Computed values

Compound	Space group	Case	Method	Calculated E_g [eV]
NiCu3Ag2	P-3m1, no. 164	uniaxially strained by +1% along [0001]	DFT-PBEsol	0.00
K3V5S10	P1, no. 1	-	DFT-HSE06	0.83